Computed values

| Formula | Space group | Theory | Result |
|---|---|---|---|
| orthorhombic U | Cmcm, #63 | r²SCAN | 44 component of the elastic stiffness tensor in Voigt notation 159 GPa; 55 component of the elastic stiffness tensor in Voigt notation 148 GPa; 66 component of the elastic stiffness tensor in Voigt notation 113 GPa |
| Ba3Ga2As4 | C2/c | r2SCAN+rVV10 | 11 component of the elastic stiffness tensor in Voigt notation 71.7 GPa; 12 component of the elastic stiffness tensor in Voigt notation 19.9 GPa; 13 component of the elastic stiffness tensor in Voigt notation 32.8 GPa; 22 component of the elastic stiffness tensor in Voigt notation 101 GPa; 23 component of the elastic stiffness tensor in Voigt notation 26.0 GPa; 33 component of the elastic stiffness tensor in Voigt notation 58.2 GPa |
| orthorhombic perovskite SmFeO3 | - | r2SCAN+U | 44 component of the elastic stiffness tensor in Voigt notation 94.4 GPa; 55 component of the elastic stiffness tensor in Voigt notation 82.4 GPa; 66 component of the elastic stiffness tensor in Voigt notation 116 GPa |
| monoclinic Ca3Pd3Al8 | C2/m, #12 | r²SCAN | 44 component of the elastic stiffness tensor in Voigt notation 54.5 GPa; 55 component of the elastic stiffness tensor in Voigt notation 37.4 GPa; 66 component of the elastic stiffness tensor in Voigt notation 47.5 GPa; 15 component of the elastic stiffness tensor in Voigt notation -3.9 GPa; 25 component of the elastic stiffness tensor in Voigt notation -14.3 GPa; 35 component of the elastic stiffness tensor in Voigt notation 14.6 GPa |
| triclinic C14H16N2O6Zn | P-1, #2 | r2SCAN+rVV10 | 24 component of the elastic stiffness tensor in Voigt notation 0.9 GPa; 25 component of the elastic stiffness tensor in Voigt notation -1.6 GPa; 26 component of the elastic stiffness tensor in Voigt notation -2.9 GPa; 34 component of the elastic stiffness tensor in Voigt notation 0.4 GPa; 35 component of the elastic stiffness tensor in Voigt notation -7.7 GPa; 36 component of the elastic stiffness tensor in Voigt notation -3.5 GPa |
| monoclinic MnZr4Te8 | C2/m, #12 | r2SCAN+rVV10 | 11 component of the elastic stiffness tensor in Voigt notation 65.1 GPa; 12 component of the elastic stiffness tensor in Voigt notation 22.7 GPa; 13 component of the elastic stiffness tensor in Voigt notation 23.2 GPa; 22 component of the elastic stiffness tensor in Voigt notation 90.9 GPa; 23 component of the elastic stiffness tensor in Voigt notation 22.4 GPa; 33 component of the elastic stiffness tensor in Voigt notation 91.7 GPa |
| orthorhombic VFeP | Pnma, #62 | r²SCAN | 44 component of the elastic stiffness tensor in Voigt notation 152 GPa; 55 component of the elastic stiffness tensor in Voigt notation 161 GPa; 66 component of the elastic stiffness tensor in Voigt notation 150 GPa |
| Ca2ZnGe2 | C2/m | r²SCAN | 11 component of the elastic stiffness tensor in Voigt notation 97.1 GPa; 12 component of the elastic stiffness tensor in Voigt notation 36.7 GPa; 13 component of the elastic stiffness tensor in Voigt notation 28.9 GPa; 22 component of the elastic stiffness tensor in Voigt notation 113 GPa; 23 component of the elastic stiffness tensor in Voigt notation 22.2 GPa; 33 component of the elastic stiffness tensor in Voigt notation 118 GPa |
| WFe4Ni | F-43m | r²SCAN | 11 component of the elastic stiffness tensor in Voigt notation 254 GPa; 12 component of the elastic stiffness tensor in Voigt notation 104 GPa; 44 component of the elastic stiffness tensor in Voigt notation 129 GPa |
| monoclinic K2MoO4 | C2/m, #12 | r²SCAN | 46 component of the elastic stiffness tensor in Voigt notation 0.8 GPa |
| Ba2Sr3Sb4 | P21/c | r2SCAN+rVV10 | 11 component of the elastic stiffness tensor in Voigt notation 54.2 GPa; 12 component of the elastic stiffness tensor in Voigt notation 17.1 GPa; 13 component of the elastic stiffness tensor in Voigt notation 22.0 GPa; 22 component of the elastic stiffness tensor in Voigt notation 65.5 GPa; 23 component of the elastic stiffness tensor in Voigt notation 24.2 GPa; 33 component of the elastic stiffness tensor in Voigt notation 69.2 GPa |
| tetragonal Y5Rh2Zn | I4/mcm, #140 | r²SCAN | 11 component of the elastic stiffness tensor in Voigt notation 89.4 GPa; 12 component of the elastic stiffness tensor in Voigt notation 59.0 GPa; 13 component of the elastic stiffness tensor in Voigt notation 52.3 GPa; 33 component of the elastic stiffness tensor in Voigt notation 71.1 GPa; 44 component of the elastic stiffness tensor in Voigt notation 24.7 GPa; 66 component of the elastic stiffness tensor in Voigt notation 28.2 GPa |
| monoclinic V2SeS3 | Pm, #6 | r2SCAN+rVV10 | 44 component of the elastic stiffness tensor in Voigt notation 17.7 GPa; 55 component of the elastic stiffness tensor in Voigt notation 15.0 GPa; 66 component of the elastic stiffness tensor in Voigt notation 49.8 GPa; 15 component of the elastic stiffness tensor in Voigt notation 1.9 GPa; 25 component of the elastic stiffness tensor in Voigt notation -4.5 GPa; 35 component of the elastic stiffness tensor in Voigt notation -0.2 GPa |
| Sc5HfP6 | C2/m | r²SCAN | 11 component of the elastic stiffness tensor in Voigt notation 209 GPa; 12 component of the elastic stiffness tensor in Voigt notation 54.1 GPa; 13 component of the elastic stiffness tensor in Voigt notation 67.7 GPa; 22 component of the elastic stiffness tensor in Voigt notation 209 GPa; 23 component of the elastic stiffness tensor in Voigt notation 67.9 GPa; 33 component of the elastic stiffness tensor in Voigt notation 195 GPa |
| Y2GaGe | P21/m | r²SCAN | 11 component of the elastic stiffness tensor in Voigt notation 166 GPa; 12 component of the elastic stiffness tensor in Voigt notation 32.3 GPa; 13 component of the elastic stiffness tensor in Voigt notation 43.7 GPa; 22 component of the elastic stiffness tensor in Voigt notation 162 GPa; 23 component of the elastic stiffness tensor in Voigt notation 48.5 GPa; 33 component of the elastic stiffness tensor in Voigt notation 141 GPa |
| tetragonal La2NiCu3Si4 | P-4m2, #115 | r²SCAN | 11 component of the elastic stiffness tensor in Voigt notation 215 GPa; 12 component of the elastic stiffness tensor in Voigt notation 57.7 GPa; 13 component of the elastic stiffness tensor in Voigt notation 82.8 GPa; 33 component of the elastic stiffness tensor in Voigt notation 184 GPa; 44 component of the elastic stiffness tensor in Voigt notation 87.2 GPa; 66 component of the elastic stiffness tensor in Voigt notation 66.6 GPa |
| TbPo | Fm-3m | r2SCAN+rVV10 | 11 component of the elastic stiffness tensor in Voigt notation 160 GPa; 12 component of the elastic stiffness tensor in Voigt notation 13.5 GPa; 44 component of the elastic stiffness tensor in Voigt notation 1.9 GPa |
| monoclinic Ba2AuZnN | P21/m, #11 | r2SCAN+rVV10 | 46 component of the elastic stiffness tensor in Voigt notation 3.5 GPa |
| hexagonal Ca3Al4Si2 | P-62m, #189 | r²SCAN | 11 component of the elastic stiffness tensor in Voigt notation 109 GPa; 12 component of the elastic stiffness tensor in Voigt notation 29.9 GPa; 13 component of the elastic stiffness tensor in Voigt notation 47.2 GPa; 33 component of the elastic stiffness tensor in Voigt notation 97.4 GPa; 44 component of the elastic stiffness tensor in Voigt notation 52.7 GPa |
| tetragonal PdCrSnO6 | P42nm, #102 | r2SCAN and PBEsol+U | 11 component of the elastic stiffness tensor in Voigt notation 274 GPa; 12 component of the elastic stiffness tensor in Voigt notation 212 GPa; 13 component of the elastic stiffness tensor in Voigt notation 165 GPa; 33 component of the elastic stiffness tensor in Voigt notation 461 GPa; 44 component of the elastic stiffness tensor in Voigt notation 89.5 GPa; 66 component of the elastic stiffness tensor in Voigt notation 213 GPa |
| monoclinic Mn5Fe5Ga2 | C2/m, #12 | r²SCAN | 11 component of the elastic stiffness tensor in Voigt notation 159 GPa; 12 component of the elastic stiffness tensor in Voigt notation 98.7 GPa; 13 component of the elastic stiffness tensor in Voigt notation 95.9 GPa; 22 component of the elastic stiffness tensor in Voigt notation 168 GPa; 23 component of the elastic stiffness tensor in Voigt notation 109 GPa; 33 component of the elastic stiffness tensor in Voigt notation 134 GPa |
| orthorhombic Mg2Pt4Si3 | Cmce, #64 | r²SCAN | 44 component of the elastic stiffness tensor in Voigt notation 64.4 GPa; 55 component of the elastic stiffness tensor in Voigt notation 73.2 GPa; 66 component of the elastic stiffness tensor in Voigt notation 18.7 GPa |
| C10H6Br4Cl2HgN2 | P-4b2 | r2SCAN+rVV10 | 11 component of the elastic stiffness tensor in Voigt notation 27.7 GPa; 12 component of the elastic stiffness tensor in Voigt notation 10.8 GPa; 13 component of the elastic stiffness tensor in Voigt notation 10.6 GPa; 33 component of the elastic stiffness tensor in Voigt notation 26.8 GPa; 44 component of the elastic stiffness tensor in Voigt notation 4.0 GPa; 66 component of the elastic stiffness tensor in Voigt notation 11.1 GPa |
| Ti2Nb3Cu2 | C2/m | r²SCAN | 11 component of the elastic stiffness tensor in Voigt notation 213 GPa; 12 component of the elastic stiffness tensor in Voigt notation 119 GPa; 13 component of the elastic stiffness tensor in Voigt notation 123 GPa; 22 component of the elastic stiffness tensor in Voigt notation 215 GPa; 23 component of the elastic stiffness tensor in Voigt notation 114 GPa; 33 component of the elastic stiffness tensor in Voigt notation 185 GPa |
| monoclinic SrMg2Cu2 | C2/m, #12 | r²SCAN | 11 component of the elastic stiffness tensor in Voigt notation 64.5 GPa; 12 component of the elastic stiffness tensor in Voigt notation 26.4 GPa; 13 component of the elastic stiffness tensor in Voigt notation 23.4 GPa; 22 component of the elastic stiffness tensor in Voigt notation 64.2 GPa; 23 component of the elastic stiffness tensor in Voigt notation 32.3 GPa; 33 component of the elastic stiffness tensor in Voigt notation 75.2 GPa |
| Al(OH)3 | P212121 | r²SCAN | 11 component of the elastic stiffness tensor in Voigt notation 200 GPa; 12 component of the elastic stiffness tensor in Voigt notation 51.2 GPa; 13 component of the elastic stiffness tensor in Voigt notation 23.1 GPa; 22 component of the elastic stiffness tensor in Voigt notation 234 GPa; 23 component of the elastic stiffness tensor in Voigt notation 24.6 GPa; 33 component of the elastic stiffness tensor in Voigt notation 269 GPa |
| triclinic CuC3NH4I | P-1, #2 | r2SCAN+rVV10 | 24 component of the elastic stiffness tensor in Voigt notation 8.5 GPa; 25 component of the elastic stiffness tensor in Voigt notation 2.3 GPa; 26 component of the elastic stiffness tensor in Voigt notation 9.2 GPa; 34 component of the elastic stiffness tensor in Voigt notation 16.9 GPa; 35 component of the elastic stiffness tensor in Voigt notation 2.6 GPa; 36 component of the elastic stiffness tensor in Voigt notation 0.5 GPa |
| orthorhombic SrRu2C2 | Fddd, #70 | r²SCAN | 44 component of the elastic stiffness tensor in Voigt notation 60.0 GPa; 55 component of the elastic stiffness tensor in Voigt notation 95.3 GPa; 66 component of the elastic stiffness tensor in Voigt notation 84.7 GPa |
| rhombohedral Rb3AuTe2 | R-3c, #167 | r2SCAN+rVV10 | 11 component of the elastic stiffness tensor in Voigt notation 22.3 GPa; 12 component of the elastic stiffness tensor in Voigt notation 13.2 GPa; 13 component of the elastic stiffness tensor in Voigt notation 10.0 GPa; 33 component of the elastic stiffness tensor in Voigt notation 23.6 GPa; 44 component of the elastic stiffness tensor in Voigt notation 3.0 GPa; 14 component of the elastic stiffness tensor in Voigt notation -0.5 GPa |
| triclinic Sr2AgF6 | P-1, #2 | r²SCAN | 11 component of the elastic stiffness tensor in Voigt notation 90.9 GPa; 12 component of the elastic stiffness tensor in Voigt notation 35.9 GPa; 13 component of the elastic stiffness tensor in Voigt notation 42.8 GPa; 22 component of the elastic stiffness tensor in Voigt notation 103 GPa; 23 component of the elastic stiffness tensor in Voigt notation 45.0 GPa; 33 component of the elastic stiffness tensor in Voigt notation 102 GPa |
| monoclinic In2Sn2Se5 | C2/m, #12 | r2SCAN+rVV10 | 11 component of the elastic stiffness tensor in Voigt notation 42.5 GPa; 12 component of the elastic stiffness tensor in Voigt notation 24.5 GPa; 13 component of the elastic stiffness tensor in Voigt notation 26.5 GPa; 22 component of the elastic stiffness tensor in Voigt notation 59.9 GPa; 23 component of the elastic stiffness tensor in Voigt notation 21.2 GPa; 33 component of the elastic stiffness tensor in Voigt notation 52.8 GPa |
| monoclinic Sr2AgBiS4 | P2/m, #10 | r2SCAN+rVV10 | 46 component of the elastic stiffness tensor in Voigt notation 7.0 GPa |